[PET-MAD-S 1.6 (machine-learned potential)] B4NP2Sb [Pmm2]: unit-cell volume (8 atoms) = 92.88 Å³
[r2SCAN+rVV10] Mn1 O2 Sr1 [Cmcm, #63]: unit-cell volume (16 atoms) = 230.6 Å³, volume per atom = 14.41 Å³
[PBEsol] As2 Rb4 Zn1 [R-3m, #166]: unit-cell volume (hexagonal axes, Z = 3) = 834.0 Å³
[r2SCAN] Co1 Ni2 Si6 [Immm, #71]: unit-cell volume (Z = 2) = 228.7 Å³
[PBEsol] Al1 F6 Ir1 [R-3, #148]: unit-cell volume (hexagonal axes) = 273.6 Å³, number of atoms in the cell = 24
[PBEsol] Heusler HfPd2Al [Fm-3m]: unit-cell volume = 255.7 Å³, number of atoms in the cell = 16
[HSE06+D3] Al1 Lu1 Te3 [Pnma, #62]: unit-cell volume = 639.0 Å³, number of formula units Z = 4
[PBEsol] Al12 Fe1 [Im-3, #204]: unit-cell volume = 407.8 Å³, number of atoms in the cell = 26